Simulation summary

r2SCAN+U+rVV10 gives SrPb3Mn4S4Br8 (space group Pm) a volume of 25.8 Å³/atom.
r²SCAN gives Hf3Zr2Ge3 (space group P63/mcm) a volume of 19.3 Å³/atom.